Computed values

## ScCo [Cmcm, #63]
r2SCAN + SOC results
local orbital moment on Sc for spin quantisation along the c axis: -0.004 μ_B
local orbital moment on Co for spin quantisation along the c axis: 0.049 μ_B

## FeNiPd14 [Amm2, #38]
r2SCAN + SOC results
Ni orbital magnetic moment (spin quantization axis along b): 0.074 μ_B
local orbital moment on Ni for spin quantisation along the c axis: 0.064 μ_B

## CrZrTi2S6 [R3, #146]
r2SCAN + SOC results
local orbital moment on Zr for spin quantisation along the a axis: -0.001 μ_B

## CoNi3Zn [P2_1/m, #11]
r2SCAN + SOC results
Co orbital magnetic moment (spin quantization axis along b): 0.079 μ_B